Ti8AlC4 (I4/m)
functional: DFT (r2SCAN)
critical temperature Tc (Coulomb pseudopotential μ* = 0.10): 0.62 K
critical temperature Tc (Coulomb pseudopotential μ* = 0.16): 0.00 K

La₂NiZn (Amm2, #38), +3% biaxial strain in the (001) plane, other dimensions held
functional: hybrid DFT (HSE06)
lowest optical-branch frequency at the BZ center (negative for an imaginary mode): 26.91 cm^-1

Mg₄NiO₅ (C2/m, #12), (100)-oriented surface, 12.8 Å film
functional: HISS
calculated VBM–CBM gap: 0.98 eV

Mn₄PdV₅ (P4/mmm, #123)
functional: DFT (r2SCAN)
elastic shear modulus: 66.1 GPa
Young modulus: 163 GPa
Poisson coefficient: 0.23
density: 7.09 g/cm^3
bulk modulus: 99.4 GPa
AU: 0.49

CsF₈NbTl₂ (P2/m, #10)
functional: DFT (r2SCAN)
hole eff. mass (b direction): 1.2 m_0
effective mass of holes at 3° to the bc-plane normal: 6.6 m_0
hole eff. mass (3° from c): 27 m_0

Ga₂NiRhY (P4/nmm, #129)
functional: DFT (r2SCAN)
CIELAB lightness L*: 80
a* value: 1
CIELAB b* (+ yellow, − blue): 4
CIELAB chroma C*: 4

EuSrTi2O6 (I-42m), at 2 GPa
functional: PBEsol+SOC
density of electronic states g(E) within roughly 0.2 eV on either side of the Fermi level: 0.814 states/eV per atom
largest local magnetic moment (spin contribution): 6.379 μB
largest absolute orbital contribution to an atom's magnetic moment: 0.562 μB

BaZnSi3O8 (P-1), holes
functional: r2SCAN with spin–orbit coupling
remark: The holes are so heavy that they may hop rather than move in bands, which the calculation assumes
Seebeck coefficient at 900 K and a carrier concentration of 1e+18 cm⁻³: 845 uV/K
Seebeck coefficient at 900 K and a carrier concentration of 1e+19 cm⁻³: 647 uV/K
Seebeck coefficient at 900 K and a carrier concentration of 1e+20 cm⁻³: 448 uV/K
Seebeck coefficient at 900 K and a carrier concentration of 1e+21 cm⁻³: 249 uV/K

Cs3PaNp2Se6 (C2/m)
functional: r2SCAN+rVV10
DOS(EF) (with SOC): 0.40 per eV per atom

ordered Sn₀.₅Si₀.₁₂₅Ge₀.₃₇₅ (Cm, #8)
functional: DFT-PBEsol
lowest optical-branch frequency at the BZ center (negative for an imaginary mode): 36.33 cm^-1

Cu2SiSe3 (Cc)
functional: DFT (r2SCAN)
K/G: 2.27
longitudinal sound velocity vL: 4.66 km/s
transverse sound velocity: 2.46 km/s
average acoustic velocity: 2.75 km/s
Debye temperature: 298 K
minimum lattice thermal conductivity: 0.71 W/(m·K)

dichromium carbide (Pnnm, #58)
functional: DFT (r2SCAN)
net spin moment: 0.00 μB/atom

MgTe2O5 (Pbcn), at 600 K
functional: DFT (r2SCAN)
wavenumber below which modes carry 50% of the heat in a polycrystal with 100 nm grains: 50 cm^-1
wavenumber below which modes carry 90% of the heat in a polycrystal with 100 nm grains: 265 cm^-1

MgSc2O4 (Fd-3m)
functional: DFT (r2SCAN)
Vzz(Mg): 0.00 ×10²¹ V/m²
Vzz(Sc): -1.07 ×10²¹ V/m²
(Vxx − Vyy)/Vzz at the Sc site: 0.00
magnitude of CQ(Sc): 5.68 MHz
position of the highest-frequency peak in the scandium NQR spectrum: 1.22 MHz
Vzz(O): 1.39 ×10²¹ V/m²

Ca₂Mg₃Sn₄ (Cmce, #64)
functional: DFT (r2SCAN)
λ at the reflectance dip: 580 nm
dip reflectivity R_dip: 50 %

Cl₆HfHg₃Se₂ (P3̄m1, #164)
functional: r2SCAN+rVV10
(Vxx − Vyy)/Vzz at the Hf site: 0.00
Vzz(Se): -11.0 ×10²¹ V/m²
(Vxx − Vyy)/Vzz at the Se site: 0.00

Zr16N17 (R-3m)
functional: DFT (r2SCAN)
cell volume per atom: 12.2 Å³/atom

AuBr₅Cs₂ (I4mm, #107)
functional: r2SCAN+rVV10 shifted to the HSE06 gap
refractive index extrapolated to infinite wavelength: 2.32
ε_inf: 5.36
index of refraction n for 589 nm light: 1.95
long-wavelength birefringence: 0.599
birefringence value (Δn) at λ = 589 nm: 0.082
direct-transition absorption onset at α = 1 × 10⁴ cm⁻¹: 1.76 eV

CdHgTe₄Zn₂ (Pm, #6), +2.4% biaxial strain in the (001) plane, other dimensions held
functional: DFT (r2SCAN)
remark: doubtful: two programs disagree under PBEsol
strain energy: 10.91 meV atom⁻¹

As₂CsH₂O₈Sc (P1̄, #2)
functional: DFT (r2SCAN)
energy offset between the first and second valence bands: 0.00 eV

Al₃In₂O₁₂Y₃ (Ia3̄d, #230), Hᵢ
functional: DFT (r2SCAN)
volume occupied by a single inserted H atom: 5.9 Å^3

IrO₆SrTi (P312, #149), at 300 K
functional: DFT (r2SCAN)
a-axis lattice thermal conductivity of a single 100 nm grain: 3.2 W/(m·K)
b-axis κph within one 100 nm crystallite: 3.2 W/(m·K)
c-axis lattice thermal conductivity of a single 100 nm grain: 1.9 W/(m·K)

HfMg₂O₄ (C2/m, #12)
functional: DFT (r2SCAN)
remark: without LO-TO splitting
maximum zone-center phonon frequency (no LO-TO splitting): 735 cm^-1

Cu4HfTe4 (I-42m)
functional: HSE06 with spin–orbit coupling
Seebeck coefficient S of the undoped material at 900 K: -72 uV/K